{"compound": "FeNpO4", "space_group": "P21/c", "method": "r²SCAN+U", "sizes of spin moments (with spin-orbit coupling, Fe) [μB]": 3.47, "sizes of spin moments (with spin-orbit coupling, Np) [μB]": 1.01}
{"compound": "GaAs (100)/Sr3Sn2O7 (100) interface", "method": "r²SCAN+rVV10", "work of separation [J/m²]": 1.06, "shortest distance across [Å]": 1.91, "interface dipole [eV]": 2.71}
{"compound": "C16H36N4NiO4P2S4", "space_group": "P-1", "method": "r²SCAN+rVV10", "mean Bader charge (N) [e]": -1.52, "mean Bader charge (H) [e]": 0.05, "mean Bader charge (Ni) [e]": 0.59, "mean Bader charge (C) [e]": 0.28, "mean Bader charge (P) [e]": 3.32, "mean Bader charge (O) [e]": -1.37}
{"compound": "AgBiW2O8", "space_group": "I-4", "system": "point defect Li_i^×, 24-atom cell", "method": "r2SCAN", "largest shift of a host atom [Å]": 0.337}